{"compound": "Sn2GePb", "space_group": "I-42d", "system": "under uniaxial strain of -0.75% in the [001] direction", "method": "SevenNet-0 (machine-learned potential)", "E_strained − E_unstrained [meV atom⁻¹]": 0.108, "tension-positive uniaxial stress [GPa]": -0.131}